Calculated properties

crystal; symmetry; system; theory; result
BaSr2Zn9; R-3m; -; r2SCAN; "single-crystal elastic constant C11 70.6 GPa; single-crystal elastic constant C12 39.8 GPa; single-crystal elastic constant C13 31.7 GPa; single-crystal elastic constant C33 88.6 GPa; single-crystal elastic constant C44 26.8 GPa; single-crystal elastic constant C14 -2.5 GPa"
cubic CuGaHfPt; F-43m, No. 216; -; r2SCAN; "Re(ε) at 633 nm -7.2; imaginary part of the dielectric constant at a wavelength of 633 nm 27"
trigonal CaO3Sr2; P-3m1, No. 164; mobile electrons; HSE06 + SOC; "peak relaxation-time-normalized power factor at 300 K 11 ×10¹⁰ W/(m K² s); peak relaxation-time-normalized power factor at 600 K 30 ×10¹⁰ W/(m K² s); peak relaxation-time-normalized power factor at 900 K 53 ×10¹⁰ W/(m K² s)"
cubic Fe4MoTa; F-43m, No. 216; -; r2SCAN; "J_s 1.43 T; P(E_F) -6 %"